Simulation summary

formula & symmetry & system & functional & remark & enthalpy difference with respect to the P42/mnm structure [meV per atom] \\
\hline
carbon diselenide & Cmce & under an applied pressure of 2 GPa & SOGGA11-X & doubtful: it includes the strain energy of another functional's geometry & -28.93 \\